We ran PBEsol+DMFT on Fe2MnScC (space group P4/mmm, No. 123) and found that its electronic heat capacity coefficient is 52.80 mJ/(mol K²).
We ran PBEsol+DMFT on MoTaN2 (space group P-3m1, No. 164) and found that its electronic heat capacity coefficient is 4.568 mJ/(mol K²).
We ran PBEsol+DMFT on CoTi (space group Pm-3m, No. 221) (+1% biaxial strain in the (110) plane) and found that its electronic heat capacity coefficient is 9.778 mJ/(mol K²).
When Co2Ru3Os3Sc4 (space group R-3m, No. 166) (2 + 2 superlattice) is calculated with PBEsol+DMFT, the electronic heat capacity coefficient is 32.23 mJ/(mol K²).
When ordered SnNi2Se0.5S2.5 (space group Cm, No. 8) is calculated with PBEsol+DMFT, the electronic heat capacity coefficient is 14.022 mJ/(mol K²).
When RuSrSi3 (space group I4mm, No. 107) is calculated with PBEsol+DMFT, the electronic heat capacity coefficient is 5.135 mJ/(mol K²).
When Hf3MoSe5Te3 (space group P3m1) is calculated with PBEsol+DMFT, the electronic heat capacity coefficient is 6.55 mJ/(mol K²).
When WV2Si6 (space group C222, No. 21) (-2% uniaxial strain along [001]) is calculated with PBEsol+DMFT, the electronic heat capacity coefficient is 10.359 mJ/(mol K²).